## Ag2SiTe3 (Cc, #9)
r²SCAN+rVV10 results
energy above the hull (EAH): 21 meV per atom
energy of cohesion: 3.17 eV per atom
density: 5.84 g/cm^3
SOC-corrected formation energy: -0.056 eV per atom